SevenNet-l3i5 (machine-learned potential) run on Cs2TeO2F4 (space group I4/mmm) finished: E_f = -2.1 eV atom⁻¹